DFT results

HSE06 predicts that SrNb2O4 (space group Pbcm) has a calculated band gap of 1.89 eV. r2SCAN+rVV10 predicts that LaPtSi (space group I41md) has a calculated band gap of 0.00 eV. In the lab, LaPtSi (I41md) shows a band gap of 0 eV (tI12, a metal, no gap). optB88-vdW gives Li2TiO3 (lithium metatitanate) (space group Imm2) (remark: doubtful) a mean electron mass of 1.60 m_e. PBEsol gives the neutral Sr vacancy (V_{Sr}) in SrHgSn (space group Cmc21) (periodic cell with 24 atoms) a mean outward shift of the defect site's first shell of neighbours of -0.074 Å and a largest shift of a host atom of 0.183 Å.